Computed values

1. orthorhombic Li5Mg3 (Cmmm, orthorhombic): revPBE (remark: doubtful: it includes the strain energy of another functional's geometry) alloy formation energy referenced to the P63/mmc phases of magnesium and lithium -40.27 meV atom⁻¹